Simulation summary

formula	space group	system	functional	remark	result
intermetallic Sc3Mg3In2	Pm, no. 6	-	r²SCAN	-	CIELAB lightness 80; CIELAB a* 0.00; CIELAB yellow-blue coordinate b* 4; C* (CIELAB color) 4
Rb2CrCl3F	Immm, no. 71	-	r2SCAN+U+rVV10	-	electron DOS mass m_de 3.0 m_0; conduction band effective density of states N_c at 300 K 1.3e+20 cm^-3; splitting between the lowest CB and the next like-spin CB 1.77 eV; effective hole mass 2.1 m_0; m_dh* 8.0 m_0; effective DOS N_v (T = 300 K) 5.6e+20 cm^-3
intermetallic Gd3Ag2Al7	R-3m, no. 166	-	r²SCAN	-	elastic modulus c11 169 GPa; elastic modulus c12 38.6 GPa; elastic modulus c13 53.8 GPa; elastic modulus c33 175 GPa; elastic modulus c44 61.0 GPa; elastic modulus c14 -3.1 GPa
UBrF2	Cmcm, no. 63	-	r2SCAN+U shifted to the HSE06 gap	-	a-axis refractive index at 589 nm 1.88; refractive index along the b axis at 589 nm 2.00; refractive index at 589 nm for light polarized along c 1.81
intermetallic AcPt2Pb	Pmma, no. 51	-	r²SCAN	-	minimum platinum–lead bond distance d_min 2.73 Å; smallest platinum–platinum separation d_min 2.88 Å; minimum actinium–platinum bond distance d_min 3.04 Å
P42/mnm MoO2(100) on P21/c ZrO2(110)	-	-	r2SCAN+rVV10	-	minimum atom–atom distance between film and substrate 1.79 Å; interface dipole 1.84 eV
HfSiO4 (hafnium silicate)	I41/amd, no. 141	F(O)-H(i) associate	PBE0	-	(0/2+) defect level above the top of the valence band 4.32 eV
CdGaCrO4	Imma	-	r2SCAN+U	-	E above hull 0.0 meV per atom; density ρ 6.18 g/cm^3
intermetallic Sc3Ni2Ag	P4/mmm, no. 123	-	HSE	doubtful: it includes the strain energy of another functional's geometry	enthalpy of formation -0.44 eV/atom
intermetallic ZrAu2Al	P63/mmc, no. 194	-	GGA-PBEsol	-	K_0 153 GPa
monoclinic perovskite bismuth manganite	C2/c, no. 15	-	r2SCAN+U	-	enthalpy of formation -1.68 eV/atom
C2HgN2	I-42d	at 6 GPa	mBJ	-	m_h* (harmonic average over directions) 2.401 m_0
C17H15NS	P21	-	r2SCAN+rVV10	-	abs(C_Q) for S 28.0 MHz; maximum sulfur nuclear quadrupole resonance (NQR) frequency 14.9 MHz
copper gallium germanide (Cu2Ga2Ge)	P-3m1, no. 164	-	GGA-PBEsol	-	lowest zone-centre optic mode frequency (negative when imaginary) 59.09 cm⁻¹
Ca4SbAsO	I4mm, no. 107	T = 600 K	r²SCAN	-	lattice thermal conductivity 1.7 W/m·K; phonon thermal conductivity of the isotopically pure crystal 1.8 W/m·K; lattice thermal conductivity at a grain size of 100 nm 1.4 W/m·K; phonon thermal diffusivity 1.0 mm²/s; volumetric heat capacity at constant volume 1.67 MJ/(m³ K); heat-capacity-weighted phonon–phonon linewidth in per cent of frequency 5.2
Ba4Mn2TaSbO11F(1 0 1)	I41md, no. 109	-	r²SCAN	may be polar	specific surface energy 1.03 J/m2
intermetallic LaAc2ThBi4	P2/m, no. 10	-	r2SCAN+rVV10	-	imaginary part of the interband dielectric function at 0.5 eV 1.1; imaginary part of the interband dielectric function at 0.75 eV 0.29; imaginary part of the interband dielectric function at 1 eV 0.32; imaginary part of the interband dielectric function at 1.25 eV 2.8; imaginary part of the interband dielectric function at 1.5 eV 7.2; imaginary part of the interband dielectric function at 2 eV 10
zirconium molybdenum sulfide (ZrMoS4)	R3m, no. 160	-	MS0	-	density of states N(E) averaged over approximately E_F ± 0.2 eV 0.289 states/eV per atom
Ir2B	Fdd2	-	r²SCAN	-	imaginary part of the interband dielectric function at 0.5 eV 105; imaginary part of the interband dielectric function at 0.75 eV 80; imaginary part of the interband dielectric function at 1 eV 52; imaginary part of the interband dielectric function at 1.25 eV 40; imaginary part of the interband dielectric function at 1.5 eV 29; imaginary part of the interband dielectric function at 2 eV 23
ordered TaW2.5Mo2.5	C2/m, no. 12	-	r²SCAN	-	main component V_zz of the EFG tensor at Ta 4.06 ×10²¹ V/m²; Ta-site field-gradient asymmetry parameter 0.94; abs(C_Q) for Ta 311 MHz; maximum tantalum nuclear quadrupole resonance (NQR) frequency 60.2 MHz
cesium iron sulfide (Cs3Fe2S4)	Pnma, no. 62	-	r2SCAN+rVV10	-	enthalpy of formation -1.16 eV/atom
intermetallic CuAgCd10	P4/mmm, no. 123	(1+1) SL	PET-OMat-S (machine-learned potential)	-	enthalpy of formation 0.01 eV/atom
Sc2OSe2	Ibam, no. 72	-	r2SCAN shifted to the HSE06 gap	-	calculated absorption onset energy minus bandgap 1.32 eV; threshold energy for direct absorption of 10 per micrometer 2.71 eV; α_dir(589 nm) 7.2 per μm; limiting efficiency of a 0.5-micrometre-thick solar cell based on the direct absorption spectrum 4.3 %
δ-NbN(100)/CdAs2O6(10-10) junction	-	-	r2SCAN+rVV10	-	minimum atom–atom distance between film and substrate 1.78 Å; interface dipole -3.38 eV